DFT results

formula; case; theory; metastable (3+/2+) CTL above the VBM [eV]; metastable (3+/2+) CTL below the CBM [eV]; metastable (2+/1+) CTL above the VBM [eV]; metastable (2+/1+) CTL below the CBM [eV]; metastable (1+/0) CTL above the VBM [eV]; metastable (1+/0) CTL below the CBM [eV]
wurtzite aluminium nitride; beryllium on the aluminum site complexed with carbon on the nitrogen site (Be(Al)–C(N)); HSE; 1.06; 4.54; 1.22; 4.38; 0.82; 4.78